Computed values

Fe3GaO4F4 (space group Pm) / r2SCAN+U / mass per unit volume 4.77 g cm⁻³ / energy above the lowest-energy combination of other phases 26 meV/atom